DFT results

MgZnO2 (space group P3m1), holes by HSE06 with spin–orbit coupling => Seebeck coefficient at 900 K (doping 1e+18 per cm³) 803 μV/K, Seebeck coefficient at 900 K (doping 1e+19 per cm³) 605 μV/K, Seebeck coefficient at 900 K (doping 1e+20 per cm³) 407 μV/K, Seebeck coefficient at 900 K (doping 1e+21 per cm³) 212 μV/K
monoclinic HfIn₃F₇ (space group Cm), conduction electrons by r2SCAN with spin–orbit coupling => Seebeck coefficient at 900 K (doping 1e+18 per cm³) -657 μV/K, Seebeck coefficient at 900 K (doping 1e+19 per cm³) -459 μV/K, Seebeck coefficient at 900 K (doping 1e+20 per cm³) -264 μV/K, Seebeck coefficient at 900 K (doping 1e+21 per cm³) -101 μV/K
monoclinic ScYO₂Te (space group P2₁/m), positive charge carriers (holes) by HSE06 with spin–orbit coupling => Seebeck coefficient at 900 K (doping 1e+18 per cm³) 634 μV/K, Seebeck coefficient at 900 K (doping 1e+19 per cm³) 436 μV/K, Seebeck coefficient at 900 K (doping 1e+20 per cm³) 242 μV/K, Seebeck coefficient at 900 K (doping 1e+21 per cm³) 64 μV/K
orthorhombic Sn₂CaSe₃ (space group Immm), conduction electrons by HSE06 with spin–orbit coupling => Seebeck coefficient at 900 K (doping 1e+18 per cm³) -396 μV/K, Seebeck coefficient at 900 K (doping 1e+19 per cm³) -413 μV/K, Seebeck coefficient at 900 K (doping 1e+20 per cm³) -232 μV/K, Seebeck coefficient at 900 K (doping 1e+21 per cm³) -89 μV/K
tetragonal Ca₄Sb₂Te (space group I-42d), conduction electrons by r2SCAN with spin–orbit coupling (remark: The undoped crystal's own electrons and holes change the coefficient by 10 μV/K or more up to 10¹⁸ per cm³ at 900 K, and the second set's often at heavier doping and lower temperature too. Those values hang on the gap, and on giving electrons and holes the same relaxation time. r2SCAN usually makes a gap too narrow. HSE06 gives these bands a gap of 1.66 eV) => Seebeck coefficient at 900 K (doping 1e+18 per cm³) -805 μV/K, Seebeck coefficient at 900 K (doping 1e+19 per cm³) -616 μV/K, Seebeck coefficient at 900 K (doping 1e+20 per cm³) -418 μV/K, Seebeck coefficient at 900 K (doping 1e+21 per cm³) -223 μV/K
cubic SnNiTh (space group F-43m), conduction electrons by HSE06 with spin–orbit coupling => Seebeck coefficient at 900 K (doping 1e+18 per cm³) -32 μV/K, Seebeck coefficient at 900 K (doping 1e+19 per cm³) -62 μV/K, Seebeck coefficient at 900 K (doping 1e+20 per cm³) -207 μV/K, Seebeck coefficient at 900 K (doping 1e+21 per cm³) -112 μV/K
tetragonal Bi₃Sr₅F (space group I4/mcm), positive charge carriers (holes) by HSE06 with spin–orbit coupling => Seebeck coefficient at 900 K (doping 1e+18 per cm³) 27 μV/K, Seebeck coefficient at 900 K (doping 1e+19 per cm³) 103 μV/K, Seebeck coefficient at 900 K (doping 1e+20 per cm³) 124 μV/K
scotlandite (PbSO₃), conduction electrons by r2SCAN with spin–orbit coupling => Seebeck coefficient at 900 K (doping 1e+18 per cm³) -762 μV/K, Seebeck coefficient at 900 K (doping 1e+19 per cm³) -564 μV/K, Seebeck coefficient at 900 K (doping 1e+20 per cm³) -367 μV/K, Seebeck coefficient at 900 K (doping 1e+21 per cm³) -183 μV/K